* In$_4$SbTe$_3$ in I4/mmm, (100) surface plane: r²SCAN non-dissociative NH$_3$ adsorption energy with the r2SCAN functional -0.55 eV
* Y$_4$Se$_3$S in Cmmm, (201) surface plane: r²SCAN non-dissociative NH$_3$ adsorption energy with the r2SCAN functional -0.91 eV